First-principles data

## 1L-HfSeS/1L-WS2
r2SCAN+rVV10 with HSE06 band edges results
CBM of the top layer relative to the bottom layer: -0.915 eV

## WSTe on SnSb2Te4
r2SCAN+rVV10 with HSE06 band edges results
CBM of the top layer relative to the bottom layer: 1.35 eV

## 1L-W0.5Mo0.5Se2/1L-ZrNCl
r2SCAN+rVV10 with HSE06 band edges results
CBM of the top layer relative to the bottom layer: 0.922 eV

## 1L-W0.5Mo0.5S2/1L-HfSeS
r2SCAN+rVV10 with HSE06 band edges results
CBM of the top layer relative to the bottom layer: 0.699 eV

## WSeS on WSeTe
r2SCAN+rVV10 with HSE06 band edges results
CBM of the top layer relative to the bottom layer: -0.763 eV

## 1L-Sb2Te2Se/1L-In2Se3-tet
r2SCAN+rVV10 with HSE06 band edges results
CBM of the top layer relative to the bottom layer: -0.547 eV

## InOCl on PtSTe
r2SCAN+rVV10 with HSE06 band edges results
CBM of the top layer relative to the bottom layer: -0.663 eV

## 1L-PdSe2/1L-ZrS2
r2SCAN+rVV10 with HSE06 band edges results
CBM of the top layer relative to the bottom layer: 1.181 eV